Calculated properties

DFT (r2SCAN) run on ordered ScZr0.75Ti0.25Co2 (No. 221) (remark: doubtful) finished: unit cell volume (16 atoms) = 249.4 Å³
DFT (PBEsol) run on Ir5Ni3Ge4 (No. 25) finished: volume of the conventional unit cell = 161.1 Å³, number of atoms in the cell = 12
DFT (PBE) run on Ta8Co3Ni (P422) finished: volume of the unit cell = 187.2 Å³, number of atoms in the cell = 12, volume per atom = 15.60 Å³
r2SCAN+rVV10 run on NaGeS (No. 164) finished: unit cell volume = 145.9 Å³, number of atoms in the cell = 6